compound	symmetry	functional	volume of the unit cell (4 atoms) [Å³]
tetragonal Pu2SbP	#123	PBEsol	102.6